Computed values

r2SCAN+rVV10 run on Mo₄SSe₃Te₄ [No. 8], at 8 gigapascals finished: maximum distance from S to its first-shell neighbors = 2.409 Å, volumetric strain = -11.87 %
r2SCAN+D3(BJ) run on C₁₄H₁₂O₈S₄ [No. 2], at 1.5 gigapascals finished: maximum distance from S to its first-shell neighbors = 1.755 Å, volumetric strain = -9.149 %
r²SCAN run on Ta₂Ag₂Se₅S [No. 8], uniaxial strain ε = +1% along [010] finished: maximum distance from S to its first-shell neighbors = 2.692 Å, average transverse strain = -0.211 %